DFT results

According to PET-MAD-S 1.6 (machine-learned potential), orthorhombic Fr4RbBr5 (Immm, No. 71) (remark: doubtful: it relaxed to a cell whose proportions differ from the given one's by over 8%) has a cell volume (Z = 2) of 984.6 Å³. According to PBEsol, monoclinic Ga2InBN4 (Pm, No. 6) has a cell volume of 86.41 Å³, a number of atoms in the cell of 8 and a volume per atom of 10.80 Å³. According to EAM (force field), trigonal PdCo2 (P-3m1, No. 164) has a cell volume (Z = 1) of 37.85 Å³. At the PBEsol level, monoclinic TaCoRh (C2/m, No. 12) shows a cell volume of 163.0 Å³ and a number of atoms in the cell of 12. At the r2SCAN level, trigonal Y3MgSn2 (P-31m, No. 162) shows a cell volume of 1018 Å³ and a number of formula units Z of 6. According to AM05, ScV2N2Cl (P-6m2) has a cell volume of 71.70 Å³ and a number of formula units Z of 1. At the PET-OMAD-S (machine-learned potential) level, CsBi2 (Fd-3m) shows a cell volume of 889.4 Å³ and a number of formula units Z of 8. According to HSE06, rhombohedral ScVO3 (R3c, No. 161) has a cell volume (hexagonal axes, Z = 6) of 323.8 Å³. According to PET-OMAD-S+D3(BJ) (machine-learned potential), rhombohedral hafnium chloronitride (R-3m, No. 166) has a cell volume (hexagonal axes) of 289.0 Å³, a number of formula units Z of 6 and a volume per atom of 16.06 Å³. According to PBEsol, CdAl4As4Te (R3m) has a cell volume (hexagonal axes) of 740.9 Å³ and a number of formula units Z of 3. According to PBEsol, tetragonal Au3InBi2 (I4/mmm, No. 139) has a cell volume of 289.3 Å³ and a number of atoms in the cell of 12. At the HSEsol level, triclinic Sr7Sc16CrSe32 (P-1, No. 2) shows a cell volume (56 atoms) of 1451 Å³ and a volume per atom of 25.91 Å³. According to LDA, rhombohedral strontium nitride iodide (R-3m, No. 166) has a cell volume (hexagonal axes, Z = 3) of 300.8 Å³ and a volume per atom of 25.07 Å³. According to HSE06, tetragonal InGa2AlAs4 (I-42m, No. 121) has a cell volume of 387.4 Å³ and a number of formula units Z of 2. According to r²SCAN+rVV10, monoclinic ScSn2TaO6 (Pc, No. 7) has a cell volume of 273.4 Å³ and a number of atoms in the cell of 20. According to PET-OMat-S (machine-learned potential), trigonal TaSiGe (P3112, No. 151) has a cell volume (9 atoms) of 140.1 Å³ and a volume per atom of 15.56 Å³. At the HSE06 level, hexagonal NbRuCu (P63/mmc, No. 194) shows a cell volume (Z = 2) of 84.90 Å³. At the r²SCAN+rVV10 level, monoclinic InGaO3 (C2/m, No. 12) shows a cell volume of 244.4 Å³ and a number of atoms in the cell of 20. At the r2SCAN level, Sc2InC MAX phase shows a cell volume (8 atoms) of 148.5 Å³. According to PBEsol, tetragonal PbSiGe2 (P-4m2, No. 115) has a cell volume of 103.4 Å³ and a number of atoms in the cell of 4. At the HISS level, triclinic Ca4Zn3HgAs4 (P1, No. 1) shows a cell volume of 283.7 Å³ and a number of atoms in the cell of 12. At the r²SCAN+U level, trigonal Fe2TcO5 (P-3c1, No. 165) shows a cell volume of 497.3 Å³, a number of atoms in the cell of 48 and a volume per atom of 10.36 Å³. According to PBE+D3(BJ), cubic Ga4AsP3 (P-43m, No. 215) has a cell volume (8 atoms) of 170.0 Å³. According to r2SCAN, Hf2C (R-3m) has a cell volume (hexagonal axes, Z = 3) of 147.1 Å³. At the r2SCAN level, AgNiSn2 (P-3m1) shows a cell volume of 79.18 Å³ and a number of formula units Z of 1. At the r2SCAN level, Sc2CuIn3 (P3m1) shows a cell volume of 128.2 Å³ and a number of atoms in the cell of 6. At the MACE-MPA-0 (machine-learned potential) level, monoclinic Mg4Pd6BiSb (C2/m, No. 12) shows a cell volume (24 atoms) of 416.3 Å³. According to r2SCAN, orthorhombic LaMnC2 (Amm2, No. 38) has a cell volume (Z = 2) of 117.1 Å³ and a volume per atom of 14.64 Å³. At the HSE12s level, orthorhombic Zr3N2 (Immm, No. 71) shows a cell volume of 144.0 Å³ and a number of formula units Z of 2. At the PBEsol level, γ-MoC (P-6m2) shows a cell volume of 20.31 Å³ and a number of atoms in the cell of 2. At the r²SCAN+U+rVV10 level, MnCrBr4 (P21212) shows a cell volume (Z = 2) of 318.5 Å³ and a volume per atom of 26.54 Å³. At the r2SCAN level, NaCaReC2 (Pnma) shows a cell volume of 367.4 Å³ and a number of atoms in the cell of 20.